DFT results

HSE06 + SOC gives holes in Ga2GeSe (space group I-42d) a thermopower S with 1e+18 carriers/cm³ at 900 K of 698 uV/K, a thermopower S with 1e+19 carriers/cm³ at 900 K of 503 uV/K, a thermopower S with 1e+20 carriers/cm³ at 900 K of 309 uV/K and a thermopower S with 1e+21 carriers/cm³ at 900 K of 137 uV/K.
r2SCAN meta-GGA gives rhombohedral Ti2Fe3As2 (space group R3m) an energy above the hull (EAH) of 227 meV atom⁻¹, a cohesive energy per atom of 4.54 eV per atom and a mass density of 7.63 g/cm3.